Calculated properties

| crystal | space group | functional | result |
|---|---|---|---|
| trigonal Ga4S2SeTe | P3m1 | PBE+D3(BJ) | cell volume V 195.3 Å³; number of atoms in the cell 8 |
| YNiBi | P63/mmc | PET-OMat-S (machine-learned potential) | unit cell volume 134.2 Å³; number of formula units Z 2 |